Zr4Se3S in C2
functional: r2SCAN
unit-cell volume: 313.4 Å³
number of formula units Z: 2

WSTe in F-43m
functional: PBEsol
unit-cell volume: 1048 Å³
number of formula units Z: 16

Hf2ZrSe4S2 in Cm
functional: PET-MAD-S 1.6 (machine-learned potential)
unit-cell volume (Z = 2): 446.1 Å³

Zr5PtGa2 in I4/mcm
functional: r2SCAN
unit-cell volume (32 atoms): 642.6 Å³
volume per atom: 20.08 Å³

EuLi2Ag3 in Cmmm
functional: SevenNet-0 (machine-learned potential)
unit-cell volume (Z = 2): 253.0 Å³
volume per atom: 21.08 Å³

Ti3SnO8 in P2
functional: r2SCAN
unit-cell volume: 128.3 Å³
number of atoms in the cell: 12

FeSO4 in Pnma
functional: HSE06+D3
remark: D3 may have made this false
unit-cell volume: 279.8 Å³
number of atoms in the cell: 24
volume per atom: 11.66 Å³

IrNiSi2 in Pmn21
functional: PBE
unit-cell volume (8 atoms): 108.3 Å³

TaNbC2 in P-6m2
functional: SevenNet-l3i5 (machine-learned potential)
unit-cell volume: 46.88 Å³
number of formula units Z: 1

Mg3Pt2Si2 in Pbcm
functional: r2SCAN
unit-cell volume: 487.8 Å³
number of formula units Z: 4

Th2ZrO6 in Immm
functional: r2SCAN
unit-cell volume: 241.4 Å³
number of atoms in the cell: 18
volume per atom: 13.41 Å³

Sn3Ge3Se2S2Te2 in Cm
functional: r2SCAN
unit-cell volume: 644.0 Å³
number of formula units Z: 2
volume per atom: 26.83 Å³